Calculated properties

| Crystal | Symmetry | Case | Method | Remark | Result |
|---|---|---|---|---|---|
| YSc2Ga6 | P6/mmm | - | DFT (r2SCAN) | - | plasma frequency 4.89 eV; rms Fermi velocity 6.84 ×10⁵ m/s; resistivity times mean free path 14.4 ×10⁻¹⁶ Ω m²; lowest plasma frequency 4.50 eV; highest plasma frequency 5.58 eV; resistivity times mean free path along best axis 11.3 ×10⁻¹⁶ Ω m² |
| orthorhombic CoMn | Pmma, orthorhombic | +1% biaxial strain parallel to (001), zero out-of-plane strain | DFT (PBEsol) | without LO-TO splitting | top optical phonon 302 cm-1 |
| triclinic C13H16Br2Zr | P-1, triclinic | - | r2SCAN+rVV10 | - | shear modulus 5.4 GPa; Young's modulus 13.9 GPa; Poisson ratio 0.28; density 2.05 g/cm³; hydrostatic bulk modulus 10.5 GPa; universal anisotropy index 0.72 |
| hexagonal CGaMnMo | P-6m2, hexagonal | - | DFT (r2SCAN) | - | states at the Fermi level per eV per atom of its element (Mo 4d) 0.94; states at the Fermi level per eV per atom of its element (Mn 3d) 0.83; states at the Fermi level per eV per atom of its element (Ga 4s) 0.064; states at the Fermi level per eV per atom of its element (Ga 4p) 0.14; states at the Fermi level per eV per atom of its element (C 2p) 0.11 |